Calculated properties

formula	symmetry	method	remark	result
In3BN4	P-43m	r2SCAN	doubtful: so small a gap may close between the k-points	calculated bandgap 0.03 eV
LaAsTe	P21/m	r²SCAN+D4	-	crystallographic density Dx 6.55 g/cc; ΔE vs. competing phases 38 meV per atom; electronic DOS g(EF) 0.16 per eV per atom